Calculated properties

DFT (r2SCAN) predicts that tetragonal BaAg2O4 (I4_1/a) has a vibrational free energy F_vib at T = 50 K of 56 meV per atom, a vibrational free energy F_vib at T = 100 K of 54 meV per atom, a vibrational free energy F_vib at T = 200 K of 41 meV per atom, a vibrational free energy F_vib at T = 298 K of 20 meV per atom, a vibrational free energy F_vib at T = 600 K of -81 meV per atom and a vibrational free energy F_vib at T = 1000 K of -272 meV per atom.